Simulation summary

compound & symmetry & case & theory & remark & result & expt. \\
\hline
trigonal CsNaPbCl$_6$ & P312, No. 149 & - & r2SCAN+rVV10 & - & distance to the next valence band 0.00 eV & - \\
trigonal Sr$_4$Rh$_2$HfO$_9$ & P321, No. 150 & - & r2SCAN meta-GGA & - & energy above hull 0.0 meV/atom; cohesive energy 5.74 eV/atom; density 6.61 g/cm³; formation energy with spin-orbit coupling -2.617 eV/atom & - \\
hexagonal PdTa$_3$S$_6$ & P6$_3$/mcm, No. 193 & - & r2SCAN meta-GGA & - & states at Fermi level with spin-orbit coupling 0.59 per eV per atom & - \\
monoclinic Y$_2$Pd$_2$In & C2/c, No. 15 & - & r2SCAN meta-GGA & - & volume 22.0 Å³/atom & - \\
CrSnO4 & C2/m & - & r2SCAN+U & - & electron density of states mass 2.3 m_e; effective density of conduction states at 300 K 8.5e+19 per cm³; distance to the next conduction band of its spin 2.16 eV; distance to the conduction bottom of the other spin 2.06 eV; hole mass 1.4 m_e; hole density of states mass 1.5 m_e & - \\
Mn2FeSnO6 & P1, no. 1 & - & r2SCAN+U & - & mean electron effective mass 3.80 m_e & - \\
cubic HfPdCuIn & F-43m, No. 216 & - & DFT-LDA & without LO-TO splitting & highest zone-center phonon frequency 166 cm-1 & - \\
triclinic CuCoF$_6$ & P-1, No. 2 & - & r2SCAN+U & - & bulk over shear modulus 0.96; longitudinal sound speed 4.76 km/s; transverse sound speed 3.15 km/s; mean sound speed 3.44 km/s; Debye temperature 454 K; minimum lattice thermal conductivity 1.2 W/(m K) & - \\
rhombohedral MoS$_2$ & - & - & r2SCAN+rVV10 & - & electron mass (in the ab plane) 0.56 m_e; electron mass (along c) 1.6 m_e & MoS2 (P63/mmc): electron mass 0.85 m_e (approximate, electron-doped surface layer, density of order 1e13 cm-2, ARPES) \\
YbAsO4 & I41/amd & at 300 K & r2SCAN meta-GGA & - & lattice thermal conductivity (a) 8.5 W/(m K); lattice thermal conductivity (b) 8.5 W/(m K); lattice thermal conductivity (c) 10 W/(m K) & - \\
TlHg2TcCl8 & P-1 & - & r2SCAN+rVV10 & - & hole density of states mass 5.9 m_e; effective density of valence states at 300 K 3.6e+20 per cm³; distance to the next valence band of its spin 0.61 eV & - \\
Ba2GaAsO & P21/m & - & r2SCAN+rVV10 & - & vibrational free energy (50 K) 27 meV/atom; vibrational free energy (100 K) 22 meV/atom; vibrational free energy (200 K) -3 meV/atom; vibrational free energy (298 K) -38 meV/atom; vibrational free energy (600 K) -189 meV/atom; vibrational free energy (1000 K) -449 meV/atom & - \\